{"formula": "Tl (0001) bonded to Mo2C (101) (ζ-Fe2N type)", "xc": "r2SCAN+rVV10", "separation work [J m⁻²]": 1.92, "interfacial distance [angstrom]": 2.13}
{"formula": "Co2Si (001) deposited on Ca2Si (001)", "xc": "r2SCAN+rVV10", "remark": "this method failed a lab check: work of separation", "ideal work of separation (W_sep) [J m⁻²]": 2.32}
{"formula": "HfN (100) deposited on CsCl (110)", "xc": "r2SCAN+rVV10", "remark": "this method failed a lab check: work of separation", "ideal work of separation (W_sep) [J m⁻²]": 0.46}
{"formula": "I4/mcm Fe2B(001) on I41/a ZrGeO4(001)", "xc": "r2SCAN+rVV10", "remark": "this method failed a lab check: work of separation", "ideal work of separation (W_sep) [J m⁻²]": 2.03}
{"formula": "Cu (111) bonded to MgB2 (10−11) (aluminium diboride type)", "xc": "r2SCAN+rVV10", "separation work [J m⁻²]": 2.97, "W_ad (capped at 2γ_metal) [J m⁻²]": 2.97, "wetting angle θ [degrees]": 53, "interfacial distance [angstrom]": 1.70}
{"formula": "Cmcm LaRh(010) on Fm-3m NiSi2(110)", "xc": "r2SCAN+rVV10", "ideal work of separation (W_sep) [J m⁻²]": 2.28, "d_min (film–substrate) [angstrom]": 2.46, "Φ(LaRh) − Φ(NiSi2) [eV]": -2.04}
{"formula": "Pb (110) deposited on AlGaN2 (100) [wurtzite (11-20)], lattice match 3", "xc": "r2SCAN+rVV10", "remark": "this method failed a lab check: work of separation", "ideal work of separation (W_sep) [J m⁻²]": 0.723}
{"formula": "P4/nmm SnO(001) on Fm-3m PbTe(110)", "xc": "r2SCAN+rVV10", "ideal work of separation (W_sep) [J m⁻²]": 0.33, "d_min (film–substrate) [angstrom]": 3.43}
{"formula": "TlSe (211) deposited on Sc2Te3 (001)", "xc": "r2SCAN+rVV10", "ideal work of separation (W_sep) [J m⁻²]": 0.51, "d_min (film–substrate) [angstrom]": 2.63, "interface dipole barrier [eV]": 0.06}
{"formula": "Fm-3m Au(111) on Pnma YAlO3(100)", "xc": "r2SCAN+rVV10", "remark": "this method failed a lab check: work of separation", "ideal work of separation (W_sep) [J m⁻²]": 0.989}
{"formula": "MgSe2 (100) deposited on SrTiO3 (100)", "xc": "r2SCAN+rVV10", "ideal work of separation (W_sep) [J m⁻²]": 0.592, "d_min (film–substrate) [angstrom]": 2.02, "interface dipole barrier [eV]": 0.880}
{"formula": "Pa-3 CuS2(100) on P63mc InN(10-10)", "xc": "r2SCAN+rVV10", "remark": "this method failed a lab check: work of separation", "ideal work of separation (W_sep) [J m⁻²]": 1.15}